Simulation summary

SiSn (Fm-3m)
functional: GGA-PBE
unit-cell volume: 180.4 Å³
number of atoms in the cell: 8

CdTaNbO6 (Cm)
functional: MACE-MPA-0 (machine-learned potential)
unit-cell volume: 250.8 Å³
number of atoms in the cell: 18

K3CoF6 (potassium hexafluorocobaltate(III)) (I4/m)
functional: r2SCAN+U
unit-cell volume: 323.4 Å³
number of atoms in the cell: 20

Mo3Sb7 (Im-3m)
functional: optB88-vdW
unit-cell volume: 910.4 Å³
number of atoms in the cell: 40